Calculated properties

Q: What does r²SCAN+rVV10 give for Sn<sub>2</sub>BeMgAs<sub>4</sub> (space group I-42m, tetragonal)?
A: The net magnetic moment is 0.00 μB/formula unit.

Task: estimate the DFT (r2SCAN) result for TaTiO<sub>4</sub> (space group Cmmm, orthorhombic).
Answer: total magnetic moment 0.81 μB per formula unit